Calculated properties

Compound & Symmetry & Theory & S$_{vib}$ at 50 K [J/(mol K)] & S$_{vib}$ at 100 K [J/(mol K)] & S$_{vib}$ at 200 K [J/(mol K)] & S$_{vib}$ at 298 K [J/(mol K)] & S$_{vib}$ at 600 K [J/(mol K)] & S$_{vib}$ at 1000 K [J/(mol K)] \\
\hline
ordered Hg$_{0.5}$Zn$_{0.5}$S & Cm, No. 8 & r2SCAN & 15.2 & 31.2 & 56.4 & 74.2 & 107.6 & 132.6 \\